Li3MnV(PO4)3 (space group P-1) | r²SCAN+U | formation energy from the elements -2.5 eV/atom
Ba4InN2 (space group C2/m) | r²SCAN+rVV10 | atomic volume 32 Å^3/atom
chalcopyrite MgSnP2, (101) face, top layer a half-occupied layer of P, then Mg, P and Sn, from the bulk band edges | HSE | surface electron affinity 3.1 eV
KZn2NpCl8 (space group R-3) | r²SCAN+U | magnetic moment per atom 0.3 μB per atom
SrNpTiO6 (space group P-31c) | r²SCAN | Np magnetic moment 1.01 Bohr magnetons | O magnetic moment -0.04 Bohr magnetons
Nb2VIn (space group P4/mmm) | r²SCAN | average interband ε₂ between 800 and 2500 nm 35
LaRhPdGe2 (space group P4/nmm) | r²SCAN | r2SCAN superconducting gap anisotropy on the Fermi surface 28 % | coherence length ξ of the defect-free superconductor calculated with the r2SCAN functional 99 nm | λL (clean limit, r2SCAN) 59 nm | r2SCAN product λ⟨ω²⟩ of EPC constant and mean square phonon frequency 129 meV² | α²F-weighted log-average phonon energy from r2SCAN 9.5 meV
CsHg2MnCl8 (space group P-1) | r²SCAN+U+rVV10 shifted to the HSE06 gap | calculated absorption onset energy minus bandgap 0.12 eV | direct optical absorption onset E_onset at 10 μm⁻¹ 4.48 eV | optical absorption coefficient for vertical transitions at a wavelength of 589 nm 0.00 per μm | ideal solar cell efficiency for a 0.5 μm thick absorber with direct absorption only 8.4 %
YbPtSn (space group P-62m) | r²SCAN | color coordinate L* 74 | CIELAB red-green coordinate a* 6 | b* value -3 | chroma (C*ab) 7
PbMgTeO6 (space group P-31c) | r²SCAN | hull distance 13 meV atom⁻¹ | E_coh per atom 4.15 eV/atom | ρ_calc 7.12 g/cm3 | spin-orbit-corrected formation energy per atom -1.459 eV/atom
S4N2 (space group P42nm) | HSE06 with spin-orbit coupling where it matters | conduction-band effective mass 1.47 m_0
SrMgAgSn2 (space group I-4m2), 119Sn Mössbauer effect | r²SCAN | Sn Mössbauer isomer shift with respect to CaSnO3 or SnO2 1.89 mm/s | electric quadrupole splitting at the tin nucleus 0.97 mm/s | main component Vzz of the EFG tensor at Sn -10.7 ×10²¹ V/m² | EFG asymmetry parameter η at the Sn site 0.80
Ba2CuTeO6 (space group P-1) | r²SCAN | rms atomic displacement of barium per Cartesian direction at 0 K 0.038 Å | rms atomic displacement of copper per Cartesian direction at 0 K 0.041 Å | rms atomic displacement of tellurium per Cartesian direction at 0 K 0.029 Å | rms atomic displacement of oxygen per Cartesian direction at 0 K 0.061 Å
MgBi4O8 (space group P-1), (001)-plane biaxial strain: -2% | GGA-PBEsol | lowest optical phonon frequency at Γ (imaginary shown as negative) 49.77 cm-1
CaAu2Sn3 (space group C2/m) | r²SCAN (remark: metallic, and in good metals electrons carry most of the heat) | ratio of bulk to shear moduli (K/G) 3.22 | longitudinal wave velocity 3.09 km s⁻¹ | S-wave velocity VS 1.45 km s⁻¹ | average sound velocity 1.63 km s⁻¹ | θD 167 K | minimum lattice contribution to the thermal conductivity 0.40 W/mK
ordered CoIn0.2Al0.8 (space group P4/mmm) | r²SCAN | formation energy from the elements -0.4 eV/atom